LiGdSe2 in R-3m by r2SCAN → largest spin moment within a sphere 6.99 μB
BiCoGaO6 in P-31c by r2SCAN+U+rVV10 → volume 10.5 Å³ per atom
Rb4ZnSb2 in No. 166 by r2SCAN+rVV10 → quadrupole coupling size (Sb) 140 MHz, highest NQR line (Sb) 42.1 MHz
Th2RuSe in No. 166 by r2SCAN+rVV10 → field gradient Vzz (Th) -11.9 ×10²¹ V/m², field gradient's asymmetry (Th) 0.00, quadrupole coupling size (Th) 892 MHz, highest NQR line (Th) 268 MHz, field gradient Vzz (Ru) -7.32 ×10²¹ V/m², field gradient's asymmetry (Ru) 0.00
CsTiSeS2 in No. 2 by r2SCAN+rVV10 → electron mass (at 3° from a) 0.70 m_e, electron mass (at 12° from the normal to the ab plane) 11 m_e, electron mass (at 22° from b) 18 m_e
Zr4CoPt3Ge4 in No. 6 by PET-OMat-S (machine-learned potential) → bulk modulus 161 GPa
NaLa5Se8 in No. 82 by r2SCAN+rVV10 → electrons per atom (filled shells, La 5d) 1.8, electrons per atom (filled shells, La 4f) 0.2, band centre from the valence band top (filled shells, La 4f) -1.19 eV, electrons per atom (filled shells, Se 4p) 4.7, band centre from the valence band top (filled shells, Se 4p) -1.79 eV
cubic CrN(100)/tetragonal ZnSiAs2(101) stack by r2SCAN+rVV10 → work of separation 0.583 J/m², shortest distance across 2.03 Å, interface dipole -0.531 eV
MgGa2O4 in P4122, Li on Mg's site by r2SCAN with HSE06 band edges → emission width at 300 K (electron capture at charge 0) 0.70 eV
Mg5Pd4Fe in P4/mmm by PBEsol (remark: doubtful) → density of states within about 0.2 eV of the Fermi level 0.390 states/eV per atom
A-lanthanum(III) oxide, O_i–Si_La by r2SCAN (remark: the host may rearrange around O_i(+2)) → binding energy (positive if they attract) (Si_La(+1) + O_i(+2) → Si_La–O_i(+3)) 0.07 eV
SrGe3Se4 in No. 6 by r2SCAN+rVV10 → elastic constant (C46) 1.1 GPa
Hf2V3Si4 in P21/c by r2SCAN → states at Fermi level with spin-orbit coupling 0.46 per eV per atom, cohesive energy with spin-orbit coupling 5.75 eV/atom
Au2SiSb in R-3m by r2SCAN → electrons per atom (filled shells, Sb 5p) 3.3, band centre from the Fermi level (filled shells, Sb 5p) -3.48 eV
InSnVF6 in No. 1 by r2SCAN+U+rVV10 → mean electron effective mass 24.00 electron masses
schafarzikite-type zinc antimonite, self-localized electron by r2SCAN (remark: no self-trapped carrier was found) → trapping energy 0.00 eV